Computed values

Cs2Pb3 in C2/c, #15
functional: r2SCAN shifted to the HSE06 gap + spin-orbit coupling
optical absorption coefficient for vertical transitions at a wavelength of 589 nm: 35 per μm
photovoltaic efficiency limit of a 0.5 μm film from direct optical transitions: 1.0 %

C10H2Ag4O8 in P2_1/c, #14
functional: r2SCAN+rVV10
dNN(H–C): 1.09 angstrom
dNN(C–O): 1.25 angstrom
closest C–C contact distance: 1.39 angstrom
dNN(Ag–O): 2.23 angstrom

O3-NaCrO2, for T = 600 K
functional: r2SCAN+U
lattice thermal conductivity κL of an individual 100 nm crystallite along the a axis: 12 W/m·K
lattice thermal conductivity along the b axis within a single 100 nm grain: 12 W/m·K
lattice thermal conductivity κL of an individual 100 nm crystallite along the c axis: 3.7 W/m·K

ordered SrSe0.2S0.8 in C2/m, #12, Se-site N
functional: r2SCAN+rVV10 with HSE06 band edges
charge-state transition level (+/0) referenced to the VBM: 0.61 eV
charge-state transition level (+/0) under the CBM: 2.68 eV
charge-state transition level (0/-) referenced to the VBM: 1.68 eV
charge-state transition level (0/-) under the CBM: 1.61 eV